Computed values

Q: What does DFT (r2SCAN) give for La$_2$N$_7$P$_3$ in C2/c (at a temperature of 300 K)?
A: The median free path (heat carriers) is 140 nm, the median speed (heat carriers) is 3.8 km/s and the median lifetime (heat carriers) is 27 ps.

Task: estimate the r²SCAN+U result for Ni2V2O7 in P21/c (at 600 K).
Answer: median free path (heat carriers) 30 nm, median speed (heat carriers) 3.4 km/s and median lifetime (heat carriers) 6.4 ps